{"compound": "C18H12N6NiS4", "space_group": "P-1, no. 2", "method": "rVV10", "cell volume [Å³]": 505.2, "number of formula units Z": 1}
{"compound": "Ti2SnSe6", "space_group": "P-31m", "method": "r2SCAN+D3(BJ)", "unit-cell volume (9 atoms) [Å³]": 211.3}
{"compound": "zinc blende CdS", "method": "PBE+D3(BJ)", "volume of the conventional unit cell (8 atoms) [Å³]": 202.7}
{"compound": "GaIn2N3", "space_group": "P3m1, no. 156", "method": "DFT (PBEsol)", "unit cell volume [Å³]": 169.3, "number of formula units Z": 2, "volume per atom [Å³]": 14.11}
{"compound": "MoNb2Te2Se4", "space_group": "R3m, no. 160", "method": "r2SCAN+rVV10", "conventional cell volume (hexagonal axes) [Å³]": 634.5, "number of formula units Z": 3, "volume per atom [Å³]": 23.50}
{"compound": "In2Cd2O5", "space_group": "P-3m1, no. 164", "method": "SevenNet-0+D3(BJ) (machine-learned potential)", "unit cell volume (Z = 1) [Å³]": 121.3, "volume per atom [Å³]": 13.48}
{"compound": "Y4GaSb", "space_group": "R-3m", "method": "PET-MAD-S 1.6 (machine-learned potential)", "cell volume (hexagonal axes, Z = 3) [Å³]": 542.2}
{"compound": "Au2YbLiP2", "space_group": "P-3m1, no. 164", "method": "BEEF-vdW", "cell volume V (Z = 1) [Å³]": 110.3}
{"compound": "SnNi2Au", "space_group": "P4/mmm, no. 123", "method": "DFT-LDA", "volume of the conventional unit cell [Å³]": 55.43, "number of atoms in the cell": 4}
{"compound": "VBiAs2Br2", "space_group": "Pmm2, no. 25", "method": "optB88-vdW", "cell volume (Z = 2) [Å³]": 345.6}
{"compound": "Pb3Ca", "space_group": "Pm-3m, no. 221", "method": "MACE-MPA-0 (machine-learned potential)", "unit cell volume (Z = 1) [Å³]": 121.4, "volume per atom [Å³]": 30.34}
{"compound": "BaCN2", "space_group": "Pnnm, no. 58", "method": "r2SCAN+rVV10", "volume of the conventional unit cell [Å³]": 152.6, "number of formula units Z": 2}